Computed values

Formula  Method  Remark  Vibrational thermal conductivity at 600 K in the Allen–Feldman model [W m⁻¹ K⁻¹]
a-Se-As-Te (23 at.% As and 16 at.% Te, balance Se)  r²SCAN+rVV10  a learned potential made the glass; this method failed its lab check; its conductivities tend to be low  0.145